Simulation summary

Q: What does DFT-PBEsol give for AlB2-type TaB2 in P6/mmm?
A: The unit cell volume is 27.15 Å³, the number of formula units Z is 1 and the volume per atom is 9.050 Å³.